crystal; symmetry; theory; result
Y8Ir13Cu3; R-3m, No. 166; r2SCAN; "unit-cell volume (hexagonal axes, Z = 3) 1261 Å³; volume per atom 17.51 Å³"
Cs2HfO3; Cmcm, No. 63; r²SCAN+rVV10; unit-cell volume (24 atoms) 504.7 Å³
Hg3ZnTe4; Amm2, No. 38; LDA; conventional cell volume (16 atoms) 515.3 Å³
CdPb2Te3; P-3m1, No. 164; r2SCAN; unit cell volume (Z = 1) 195.2 Å³
Cd2OTe; Pnma; SOGGA; volume of the unit cell (16 atoms) 352.1 Å³
Li5Cu2Al2; P-3m1, No. 164; r2SCAN; "unit cell volume 128.5 Å³; number of formula units Z 1"
CaSrF2; C2/m, No. 12; PBEsol; "unit cell volume (8 atoms) 174.2 Å³; volume per atom 21.78 Å³"
Mg2Sc2Co; I4/mmm; PBEsol; volume of the conventional unit cell (10 atoms) 194.5 Å³